formula, space group, method, remark, result
CrRh2Al8, Immm, r²SCAN, -, Cr-site Vzz -2.46 ×10²¹ V/m²; asymmetry parameter η of the Cr EFG tensor 0.33; magnitude of CQ(Cr) 8.94 MHz; max. NQR freq. (Cr) 4.55 MHz; Rh-site Vzz -6.44 ×10²¹ V/m²; asymmetry parameter η of the Rh EFG tensor 0.68
tetragonal Y₂AgZnAs₂O₂, P4̄m2, r²SCAN, -, interband ε2 at 0.5 eV 12; interband ε2 at 0.75 eV 6.2; interband ε2 at 1 eV 4.3; interband ε2 at 1.25 eV 3.6; interband ε2 at 1.5 eV 3.6; interband ε2 at 2 eV 0.94
orthorhombic SiS₂, -, PBEsol+D3(BJ), doubtful: it relaxed to a cell whose proportions differ from the given one's by over 8%, lowest ω_opt(Γ) (< 0 if imaginary) 89.57 cm-1
amorphous Hf67Mg33 oxynitride with 13% N, -, r2SCAN+rVV10, a learned potential made the glass, electronic dielectric constant 4.35; static dielectric constant (electronic + ionic) 19.3